Compound, Space group, Functional, Energy above hull (E_hull) [meV/atom], Cohesive energy [eV atom⁻¹], ρ_calc [g/cc], DFT+SOC formation energy [eV atom⁻¹]
SrTeSe2, Pm, r²SCAN+rVV10, 62, 3.62, 5.03, -1.153
SrSnSe2, Pmc2_1, r²SCAN+rVV10, 17, 4.12, 5.44, -1.412